First-principles data

When YBi(PO4)2 (space group I-4m2) is calculated with r2SCAN, the rms displacement of O along one axis at 0 K is 5.8 pm, the rms displacement of O along one axis at 300 K is 9.0 pm, the rms displacement of P along one axis at 0 K is 3.9 pm, the rms displacement of P along one axis at 300 K is 6.6 pm, the rms displacement of Y along one axis at 0 K is 3.5 pm and the rms displacement of Y along one axis at 300 K is 6.9 pm. When stannite CuZn2InS4 (space group I-42m) is calculated with r2SCAN, the rms displacement of S along one axis at 0 K is 5.0 pm, the rms displacement of S along one axis at 300 K is 9.1 pm, the rms displacement of Cu along one axis at 0 K is 5.3 pm, the rms displacement of Cu along one axis at 300 K is 12.3 pm, the rms displacement of Zn along one axis at 0 K is 4.8 pm and the rms displacement of Zn along one axis at 300 K is 10.4 pm. When Li2In2SiS6 (space group Cc) is calculated with r2SCAN, the rms displacement of In along one axis at 0 K is 4.3 pm and the rms displacement of In along one axis at 300 K is 11.7 pm.